Calculated properties

Calculations on tetragonal SnF2 with r2SCAN+rVV10 yield a crystal density of 5.00 g/cm^3, a decomposition energy ΔE_d (compound minus competing phases) of 9 meV atom⁻¹ and a cohesive energy of 4.18 eV per atom. As measured, SnF2 (C2/c) has a density of 4.85 g/cm³ (293 K) and a cohesive energy of 3.81 eV per atom (heats of formation). With r2SCAN, we obtain for LiSc2NbC2 (R-3m) a crystal density of 3.68 g/cm^3, a decomposition energy ΔE_d (compound minus competing phases) of 48 meV atom⁻¹ and a density of states at the Fermi energy of 0.50 per eV per atom. Calculations on UMg2Rh2 (I4/mmm, tetragonal) with r2SCAN yield a crystal density of 8.99 g/cm^3, a decomposition energy ΔE_d (compound minus competing phases) of 52 meV atom⁻¹, a cohesive energy of 4.43 eV per atom and a density of states at the Fermi energy of 0.51 per eV per atom. With r2SCAN, we obtain for Ba2AuAs (R-3m, rhombohedral) a crystal density of 5.97 g/cm^3, a decomposition energy ΔE_d (compound minus competing phases) of 65 meV atom⁻¹ and a cohesive energy of 3.69 eV per atom. With PBEsol, we obtain for SrPbF4 (P4/mmm) a crystal density of 6.213 g/cm^3, a mean distance to the closest neighbouring atom of 2.512 Å, a mean nearest-neighbour (NN) distance of lead for a coordination number of 8 of 2.544 Å and a mean nearest-neighbour (NN) distance of strontium for a coordination number of 8 of 2.506 Å. Calculations on CaNiAl2H2 (Pmmn, orthorhombic) (spin-restricted) with r2SCAN yield a crystal density of 3.22 g/cm^3, a cohesive energy of 3.53 eV per atom and a density of states at the Fermi energy of 0.21 per eV per atom. With r2SCAN, we obtain for Cs4BaU3O12 (I-4m2, tetragonal) a crystal density of 6.36 g/cm^3, a decomposition energy ΔE_d (compound minus competing phases) of 48 meV atom⁻¹ and a cohesive energy of 5.73 eV per atom. Calculations on covellite CuS (P63/mmc, hexagonal) with r2SCAN+rVV10 yield a crystal density of 4.80 g/cm^3, a decomposition energy ΔE_d (compound minus competing phases) of 8 meV atom⁻¹, a cohesive energy of 3.89 eV per atom and a density of states at the Fermi energy of 0.27 per eV per atom. When it is measured, the density is 4.671 g/cm³ (covellite, synthetic material, specific gravity) and the cohesive energy is 668 kJ/mol (heats of formation). Calculations on BiSeI (Pnma, orthorhombic) with r2SCAN+rVV10 yield a crystal density of 6.97 g/cm^3, a decomposition energy ΔE_d (compound minus competing phases) of -20 meV atom⁻¹ and a cohesive energy of 2.73 eV per atom. In experiments on BiSeI (Pnma), the density is 7.16 g/cm³ (298 K, X-ray). Calculations on defect chalcopyrite ZnGa2Te4 (I-4, tetragonal) with r2SCAN yield a crystal density of 5.51 g/cm^3, a decomposition energy ΔE_d (compound minus competing phases) of -16 meV atom⁻¹ and a cohesive energy of 2.79 eV per atom. In experiments on ZnGa2Te4 (I-4), the density is 5.67 g/cm³ (defect chalcopyrite, structure uncertain). Calculations on K3SbS4 (I-43m, cubic) with PBE yield a crystal density of 2.50 g/cm^3, a decomposition energy ΔE_d (compound minus competing phases) of 8 meV atom⁻¹ and a cohesive energy of 3.09 eV per atom. With PBE, we obtain for NaCu2NbS4 (Ama2, orthorhombic) a crystal density of 3.09 g/cm^3, a decomposition energy ΔE_d (compound minus competing phases) of 20 meV atom⁻¹ and a cohesive energy of 4.19 eV per atom.